| compound | space group | case | functional | remark | electron effective mass m* [mₑ] |
|---|---|---|---|---|---|
| CdB2TiO6 | R-3 | - | HSE06 | - | 1.94 |
| C6H2B2Cl2O4 | P-1 | under 6 GPa pressure | r²SCAN+D3(BJ)-ATM | - | 1.20 |
| RbAuH2F8 | C2/m | - | r²SCAN+rVV10 | - | 8.40 |
| Bi2CdCoO6 | P1 | - | r²SCAN+U | - | 0.89 |
| Fr2MgF4 | I4/mmm | - | PBEsol | - | 0.35 |
| Sn2TeSeO10 | C2 | - | r2SCAN | - | 0.44 |
| Li2ZrGeN2O2 | Pmm2 | - | LDA | - | 0.31 |
| PbGa2S4 | Fddd | - | r2SCAN | - | 0.76 |
| YAlN2 | P3m1 | - | vdW-DF2 | - | 0.24 |
| K2AtF | P4/nmm | - | r²SCAN+rVV10 | - | 0.35 |
| C13H14F3NO3 | P21 | - | r²SCAN+rVV10 | - | 16.00 |
| LiNiPO4 | Cmcm | - | r²SCAN+U | - | 4.00 |
| CaHfBr6 | P-31m | - | r²SCAN+rVV10 | - | 1.60 |
| trinickel bis(orthophosphate) | Cmce | - | r²SCAN+U | - | 3.10 |
| NaBaPbNbO6 | F-43m | - | TASK | - | 0.28 |
| Y6ScGaN8 | P2/m | +1.5% biaxial strain in the (001) plane | PBEsol | doubtful: the gap is so narrow that the bands may be inverted | 0.19 |
| C6H16N6O6 | P21/c | - | r²SCAN+rVV10 | - | 6.50 |
| Ag3Mg2SbO6 | P3112 | - | r2SCAN | - | 0.45 |
| C14H16N2S | P-1 | - | r²SCAN+rVV10 | - | 4.40 |
| Sr2CaO3 | P-3m1 | - | r2SCAN | - | 0.53 |
| MgGa2SiN4 | I-42m | - | PBEsol | - | 0.27 |
| Sr2Cu3O4Br2 | I4/mmm | - | r2SCAN | - | 1.00 |
| Zr2Sb2S7 | Imm2 | - | r²SCAN+rVV10 | - | 1.10 |
| C16H10Fe4O12S4 | P-1 | - | r²SCAN+rVV10 | - | 22.00 |
| Ra3Y2Cu2PtO10 | C2/m | - | r2SCAN | - | 32.00 |
| magnesium metasilicate ilmenite | - | uniaxial strain ∥ [1-100]: -4.5% | GLLB-SC | - | 0.45 |
| CsRb2LuI6 | R3 | - | r²SCAN+D3(BJ) | doubtful | 2.13 |
| AlBiO3 | C2/m | - | HSE06 | doubtful: two programs disagree under PBEsol | 0.68 |
| KZnHgGaSe4 | I-4 | - | mBJ | - | 0.24 |
| Sr3Sc2Cu2O5Se2 | I4/mmm | - | r²SCAN+D3(BJ) | - | 0.34 |
| rubidium thiocyanate | Pnma | - | r²SCAN+rVV10 | - | 0.69 |
| Na4BaAs2 | R-3m | - | r2SCAN | - | 0.13 |